Simulation summary

1. MgCdS₂ (magnesium cadmium sulfide) (C2/m): r²SCAN nearest neighbours (Mg–S) 2.63 Å, nearest neighbours (Cd–S) 2.69 Å
2. MnRh2Ir (I-4m2): r²SCAN nearest neighbours (Mn–Rh) 2.69 Å, nearest neighbours (Rh–Ir) 2.69 Å
3. Rb2CoNp3O12 (R-3m): r²SCAN nearest neighbours (Co–O) 1.88 Å, nearest neighbours (Np–O) 1.92 Å, nearest neighbours (Rb–O) 3.21 Å
4. In₂ThBr₆ (indium thorium bromide) (C2/c): r2SCAN+rVV10 nearest neighbours (Th–Br) 2.89 Å, nearest neighbours (In–Br) 3.20 Å
5. RbAuUSe₃ (rubidium gold uranium selenide) (Cmcm): r2SCAN+rVV10 nearest neighbours (Au–Se) 2.56 Å, nearest neighbours (U–Se) 2.86 Å, nearest neighbours (Rb–Se) 3.44 Å
6. Sr-Mg-Sn compound SrMgSn (P4/nmm): r²SCAN nearest neighbours (Mg–Sn) 2.99 Å, nearest neighbours (Sr–Sn) 3.48 Å
7. Hf2CCl2 (P-3m1): r2SCAN+rVV10 nearest neighbours (Hf–C) 2.27 Å, nearest neighbours (Hf–Cl) 2.64 Å
8. Ca-Pd-Ag-Sn compound Ca₂Pd₄AgSn₃ (P4̄m2): r²SCAN nearest neighbours (Pd–Sn) 2.58 Å, nearest neighbours (Pd–Ag) 2.72 Å, nearest neighbours (Ca–Pd) 3.31 Å
9. Nb2V3Ni (P63/mmc): r²SCAN nearest neighbours (V–V) 2.41 Å, nearest neighbours (V–Ni) 2.52 Å, nearest neighbours (Nb–Ni) 2.89 Å
10. TaV₂Sb (tantalum vanadium antimonide) (P4₂/mmc): r²SCAN nearest neighbours (V–V) 2.43 Å, nearest neighbours (Ta–Ta) 2.59 Å, nearest neighbours (V–Sb) 2.81 Å
11. AgMnVO4 (Pnma): r2SCAN+U nearest neighbours (V–O) 1.70 Å, nearest neighbours (Mn–O) 2.09 Å, nearest neighbours (Ag–O) 2.30 Å
12. UNpBr₆ (uranium neptunium bromide) (C2/m): r2SCAN+rVV10 nearest neighbours (Np–Br) 2.88 Å, nearest neighbours (U–Br) 2.89 Å
13. Ca-Ti-Al compound CaTi₂Al₂₀ (Fd3̄m): r²SCAN nearest neighbours (Ti–Al) 2.59 Å, nearest neighbours (Al–Al) 2.71 Å, nearest neighbours (Ca–Al) 3.16 Å
14. K₂ErYTe₄ (potassium erbium yttrium telluride) (P2/m): r2SCAN+rVV10 nearest neighbours (Er–Te) 3.07 Å, nearest neighbours (Y–Te) 3.09 Å, nearest neighbours (K–Te) 3.46 Å
15. Pd₆AlTe (palladium aluminum telluride) (P4/mmm): r²SCAN nearest neighbours (Pd–Al) 2.72 Å, nearest neighbours (Pd–Pd) 2.72 Å, nearest neighbours (Pd–Te) 2.80 Å
16. Mo-Zn compound Mo₂Zn (P3̄m1): r²SCAN nearest neighbours (Mo–Mo) 2.66 Å, nearest neighbours (Zn–Zn) 2.66 Å